Computed values

Pb3Mg3(TeO6)(PO4)2 (P321)
functional: DFT (r2SCAN)
electron effective mass for density of states calculations: 0.53 mₑ
300 K effective density of conduction-band states NC: 9.8e+18 per cm³
energy distance from the lowest conduction band to the next: 1.23 eV
valence-band hole effective mass: 2.9 mₑ
density of states effective mass of holes: 3.8 mₑ
effective density of states at the valence band edge at 300 K: 1.9e+20 per cm³

ordered BaZnSe1.5S0.5 (C2/m)
functional: DFT (r2SCAN)
formation enthalpy: -1.53 eV/atom

Ni2FePdO6 (R3), temperature: 600 K
functional: r²SCAN+U
remark: metallic, and in good metals electrons carry most of the heat; the lattice part leaves out scattering by electrons, so may be too high
lattice thermal conductivity κL in the a direction: 6.8 W m⁻¹ K⁻¹
lattice thermal conductivity along [010]: 6.8 W m⁻¹ K⁻¹
LTC along the c-axis: 6.9 W m⁻¹ K⁻¹

CdZnTe2 (R3m), holes
functional: HSE06+SOC
highest power factor normalised by the relaxation time at 300 K with a Seebeck coefficient of magnitude no less than 100 microvolts per K: 4.6 ×10¹⁰ W/(m K² s)

CaSF (C2/m), on the lattice of BaSF
functional: HSEsol+SOC
theoretical Eg^dir: 2.720 eV

CdBi2S4 (C2/m)
functional: DFT (r2SCAN)
formation enthalpy: -0.55 eV/atom

chlorothiazide form I (C7H6O4N3S2Cl)
functional: r²SCAN+rVV10
distance to the convex hull: 282 meV atom⁻¹
cohesion energy: 4.73 eV/atom
ρ_calc: 1.93 g/cm3

C4H14MnN8O6 (P-1)
functional: hybrid DFT (HSE06)
theoretical min. direct gap: 2.18 eV

Co6AuP4 (P-6m2)
functional: DFT (r2SCAN)
average atomic basin volume of cobalt from Bader analysis: 9.6 Å3
average atomic basin volume of gold from Bader analysis: 16.4 Å3
average atomic basin volume of phosphorus from Bader analysis: 12.4 Å3

La2TaPt3Si4 (P-4m2)
functional: DFT (r2SCAN)
average volume per atom: 18.8 Å³ per atom

Na8GeAs4 (Fd-3m), Ge_Na, 48f (0.4, 0.12, 0.12), growth conditions giving the lowest defect formation energy
functional: r²SCAN with HSE06 band edges
formation energy ΔEf with the Fermi level at the center of the bandgap: 0.14 eV

CsTmCdTe3 (Cmcm)
functional: r²SCAN+rVV10 shifted to the HSE06 gap
remark: 4f levels left out
theoretical absorption onset energy minus bandgap: 0.17 eV
E_onset (direct absorption, α = 10/μm): 3.06 eV
α_direct at λ = 589 nm: 0.00 per μm
ideal solar cell efficiency for a 0.5 μm thick absorber with direct absorption only: 12.7 %

Zr3Au4Zn2 (C2/m)
functional: DFT (r2SCAN)
Au–Zn nearest-neighbor distance: 2.60 angstrom
smallest zirconium–zirconium separation d_min: 2.88 angstrom

chalcopyrite MgSnP2, temperature: 600 K
functional: DFT (r2SCAN)
lattice thermal conductivity κL of an individual 100 nm crystallite along the a axis: 4.0 W m⁻¹ K⁻¹
κL ∥ b (within one 100 nm grain): 4.0 W m⁻¹ K⁻¹
c-axis κph within one 100 nm crystallite: 4.5 W m⁻¹ K⁻¹

WMoIrAg (Pmm2), (010) surface, 11.2 Å film
functional: DFT (PBEsol)
theoretical energy gap: 0.00 eV

CsTiS2 (Ama2)
functional: r²SCAN+rVV10 shifted to the HSE06 gap
refractive index for 589 nm light polarised parallel to the a-axis: 2.51
refractive index along the b axis at 589 nm: 2.03
c-axis refractive index at 589 nm: 1.96